Calculated properties

Formula; Space group; Theory; Absorption of a small sphere in water (400 to 700 nm) [μm²/μm³]; Absorption of a small sphere in water (700 to 1350 nm) [μm²/μm³]
GaCuSrSi2; I-4m2, No. 119; r2SCAN meta-GGA; 10; 6.6